Simulation summary

| compound | space group | functional | remark | result |
|---|---|---|---|---|
| Cr1 F6 In1 | C2/m | r²SCAN+U+rVV10 | - | elastic constant (C46) 6.6 GPa |
| Ca2 Pd3 Pt1 | R3̄m | DFT (r2SCAN) | - | elastic constant (C11) 176 GPa; elastic constant (C12) 84.0 GPa; elastic constant (C13) 78.7 GPa; elastic constant (C33) 201 GPa; elastic constant (C44) 43.7 GPa; elastic constant (C14) 10.9 GPa |
| Ca3Ni2Ga4 | C2/m | DFT (r2SCAN) | - | elastic constant (C46) 20.1 GPa |
| norbergite (Mg₃SiO₄F₂) | - | DFT (r2SCAN) | - | elastic constant (C44) 80.4 GPa; elastic constant (C55) 68.4 GPa; elastic constant (C66) 59.9 GPa |
| Ca2 S6 Y3 | C2/m | DFT (r2SCAN) | - | elastic constant (C44) 46.1 GPa; elastic constant (C55) 46.1 GPa; elastic constant (C66) 43.2 GPa; elastic constant (C15) -12.4 GPa; elastic constant (C25) 12.2 GPa; elastic constant (C35) 0.2 GPa |
| At1 Cd1 Sb1 | P2₁/m | r²SCAN+rVV10 | - | elastic constant (C11) 36.2 GPa; elastic constant (C12) 4.0 GPa; elastic constant (C13) 8.8 GPa; elastic constant (C22) 45.2 GPa; elastic constant (C23) 13.8 GPa; elastic constant (C33) 18.6 GPa |
| Ni1 O6 Ru1 Y2 | P2₁/c | r²SCAN+U | - | elastic constant (C44) 93.7 GPa; elastic constant (C55) 56.8 GPa; elastic constant (C66) 76.9 GPa; elastic constant (C15) -10.9 GPa; elastic constant (C25) 5.9 GPa; elastic constant (C35) -0.9 GPa |
| Mo3 Ta3 V2 | Immm | DFT (r2SCAN) | - | elastic constant (C44) 104 GPa; elastic constant (C55) 74.3 GPa; elastic constant (C66) 61.2 GPa |
| Ti5O8 | P1 | r²SCAN+U | - | elastic constant (C24) 21.3 GPa; elastic constant (C25) 1.6 GPa; elastic constant (C26) -9.6 GPa; elastic constant (C34) 0.2 GPa; elastic constant (C35) 8.0 GPa; elastic constant (C36) -4.1 GPa |
| Ga4 Pt1 Rh3 Sr2 | P4̄m2 | DFT (r2SCAN) | - | elastic constant (C11) 155 GPa; elastic constant (C12) 70.5 GPa; elastic constant (C13) 93.3 GPa; elastic constant (C33) 148 GPa; elastic constant (C44) 37.2 GPa; elastic constant (C66) 35.7 GPa |
| Mg2PSe | Cmmm | DFT (r2SCAN) | - | elastic constant (C44) 42.6 GPa; elastic constant (C55) 22.5 GPa; elastic constant (C66) 24.5 GPa |
| Mg2AgGa5 | I4/mmm | DFT (r2SCAN) | elastically unstable | elastic constant (C11) 71.4 GPa; elastic constant (C12) 48.9 GPa; elastic constant (C13) 50.6 GPa; elastic constant (C33) 89.0 GPa; elastic constant (C44) 4.9 GPa; elastic constant (C66) -11.7 GPa |